Computed values

r²SCAN+rVV10 gives the potassium gold arsenide K5AuAs2 (#194) (remark: elastically unstable) a C11 of 36.1 GPa, a C12 of 16.2 GPa, a C13 of 6.5 GPa, a C33 of 53.5 GPa and a C44 of -1.2 GPa.
r2SCAN predicts that InGaAl2O6 (C2/c) has a C46 of 20.9 GPa.
r2SCAN gives intermetallic FeRh8Pt2 (#12) a C44 of 167 GPa, a C55 of 109 GPa, a C66 of 167 GPa, a C15 of -24.8 GPa, a C25 of -0.9 GPa and a C35 of 25.6 GPa.
r²SCAN+rVV10 gives AgScZrSe4 (Imma) a C44 of 26.1 GPa, a C55 of 26.8 GPa and a C66 of 11.3 GPa.
r2SCAN predicts that NiAs-type MgSe has a C11 of 121 GPa, a C12 of 47.1 GPa, a C13 of 27.3 GPa, a C33 of 150 GPa and a C44 of 29.9 GPa.
r2SCAN predicts that intermetallic MnFe3Al2 (#65) has a C11 of 148 GPa, a C12 of 110 GPa, a C13 of 123 GPa, a C22 of 208 GPa, a C23 of 80.2 GPa and a C33 of 188 GPa.
r2SCAN gives the barium silver copper fluoride BaAg2CuF8 (#82) a C16 of 10.8 GPa.
r2SCAN predicts that α-Hg2Te2O7 has a C11 of 128 GPa, a C12 of 43.1 GPa, a C13 of 82.4 GPa, a C22 of 171 GPa, a C23 of 44.4 GPa and a C33 of 171 GPa.
r2SCAN gives intermetallic Ti4V2Mo5 (#2) a C24 of 3.0 GPa, a C25 of -12.1 GPa, a C26 of -8.3 GPa, a C34 of 8.2 GPa, a C35 of 10.3 GPa and a C36 of 6.8 GPa.
r2SCAN gives the yttrium nickel silicide YNiSi2 (#63) a C11 of 200 GPa, a C12 of 93.9 GPa, a C13 of 67.3 GPa, a C22 of 212 GPa, a C23 of 110 GPa and a C33 of 232 GPa.
r²SCAN and HSE06 predicts that Gd2Ge2O7 (#92) has a C11 of 247 GPa, a C12 of 97.3 GPa, a C13 of 81.7 GPa, a C33 of 270 GPa, a C44 of 36.1 GPa and a C66 of 49.9 GPa.
r²SCAN+U gives Ce2SiO4Se (#57) a C11 of 201 GPa, a C12 of 76.9 GPa, a C13 of 54.0 GPa, a C22 of 173 GPa, a C23 of 66.2 GPa and a C33 of 184 GPa.
r²SCAN+U gives Ca5Co2Sc2O12 (C2) a C44 of 56.4 GPa, a C55 of 95.0 GPa, a C66 of 66.6 GPa, a C15 of 57.0 GPa, a C25 of -2.8 GPa and a C35 of 18.9 GPa.
r2SCAN gives Nb5VRu4 (C2/m) a C46 of 10.0 GPa.
r2SCAN predicts that intermetallic WCoIr2 (#63) has a C11 of 620 GPa, a C12 of 174 GPa, a C13 of 163 GPa, a C22 of 526 GPa, a C23 of 223 GPa and a C33 of 595 GPa.
r²SCAN+U predicts that the copper magnesium manganese oxide Cu3MgMn4O12 (#204) has a C11 of 428 GPa, a C12 of 124 GPa and a C44 of 107 GPa.